DFT results

1. Ta3TiC4 in Pm-3m: PBE cell volume V 88.02 Å³, number of atoms in the cell 8